First-principles data

Within r2SCAN meta-GGA, Ac1 Br1 O4 Ru1 (C2/m) is found to have a shortest Ru–O distance of 1.73 angstrom, a shortest Ac–O distance of 2.54 angstrom and a shortest Ac–Br distance of 3.10 angstrom. Within r2SCAN+rVV10, Cl6 Gd1 K1 Rb2 (Fm-3m) is found to have a shortest Gd–Cl distance of 2.64 angstrom, a shortest K–Cl distance of 2.90 angstrom and a shortest Rb–Cl distance of 3.92 angstrom. Co3 Ni1 (Pm-3m) was studied in r2SCAN meta-GGA, where its Co–Co nearest-neighbor distance equals 2.47 angstrom and its shortest Co–Ni distance equals 2.47 angstrom. Ca2 La1 Mn3 O9 (Pnma) was studied in r2SCAN+U, where its shortest Mn–O distance equals 1.91 angstrom, its shortest Ca–O distance equals 2.36 angstrom and its shortest La–O distance equals 2.42 angstrom.